Computed values

Calculations on Sr21Bi8Br18 in Fm-3m with HSEsol yield a unit cell volume (Z = 4) of 7505 Å³ and a volume per atom of 39.92 Å³.
With DFT-PBE, we obtain for SbGaN2 in P3m1 a cell volume (Z = 1) of 67.55 Å³.
With DFT (r2SCAN), we obtain for PbCd4Te5 in C2/m a conventional cell volume (Z = 2) of 586.1 Å³ and a volume per atom of 29.31 Å³.
Calculations on W2RuCu in I4/mmm with DFT-PBE yield a unit cell volume (Z = 2) of 116.6 Å³.
With WC, we obtain for AgAuSn8 in C222 a unit-cell volume (Z = 2) of 508.9 Å³.
Calculations on Heusler LiNi2Sn with DFT (r2SCAN) yield a cell volume V (Z = 4) of 210.5 Å³.
With DFT-PBE, we obtain for ordered Zr0.4Ti0.6N in Immm a unit-cell volume (20 atoms) of 213.2 Å³ and a volume per atom of 10.66 Å³.
With DFT (r2SCAN), we obtain for LaFeCuAl5 in Imm2 a cell volume of 280.5 Å³ and a number of atoms in the cell of 16.
Calculations on anti-CdI2-type Ti2O with MACE-MPA-0 (machine-learned potential) yield a unit-cell volume (3 atoms) of 36.46 Å³.
With PET-OMat-S (machine-learned potential), we obtain for La3Sb2Se in P-3m1 a cell volume V (Z = 1) of 196.9 Å³.
With mBEEF, we obtain for Sr2ZnPbS4 in P2/m a unit cell volume of 207.5 Å³ and a number of atoms in the cell of 8.
Calculations on Ti4FeC2N3 in R3m with DFT-PBEsol yield a cell volume (hexagonal axes, Z = 3) of 274.8 Å³.
With DFT-PBE, we obtain for CsCr5Se8 in C2/m a cell volume V (Z = 2) of 626.4 Å³.
Calculations on Mg3ZnHg2O6 in Pm with DFT (r2SCAN) yield a unit-cell volume of 142.1 Å³ and a number of atoms in the cell of 12.
Calculations on β-MnNi with DFT (r2SCAN) yield a unit cell volume (2 atoms) of 24.90 Å³.
With DFT (r2SCAN), we obtain for RbCu2Br3 in Cmcm a unit cell volume of 683.5 Å³ and a number of formula units Z of 4.
Calculations on As2S5 in P-1 with DFT (r2SCAN) yield a unit cell volume (Z = 2) of 431.6 Å³ and a volume per atom of 30.83 Å³.
With DFT-PBEsol, we obtain for Pb3S2Se in P-3m1 a unit cell volume of 159.3 Å³ and a number of atoms in the cell of 6.
With DFT (r2SCAN), we obtain for RbAgH2Cl4 in I222 a volume of the conventional unit cell of 382.5 Å³ and a number of atoms in the cell of 16.
With PET-OMAD-S (machine-learned potential), we obtain for Au2Ge2Te5 in P-3m1 a volume of the conventional unit cell (9 atoms) of 222.7 Å³ and a volume per atom of 24.75 Å³.
Calculations on LiBeB5As in Cmce with r2SCAN+rVV10 yield a conventional cell volume (Z = 8) of 608.6 Å³.
With PET-OMat-S+D3(BJ) (machine-learned potential), we obtain for AgGaP2S6 in C2 a volume of the conventional unit cell of 404.6 Å³ and a number of atoms in the cell of 20.
With r2SCANh, we obtain for K2NaAlP2 in Ibam a cell volume of 602.9 Å³ and a number of formula units Z of 4.
With OFR2, we obtain for Mg2Sc3Ag in P4/mmm a conventional cell volume of 129.2 Å³, a number of formula units Z of 1 and a volume per atom of 21.54 Å³.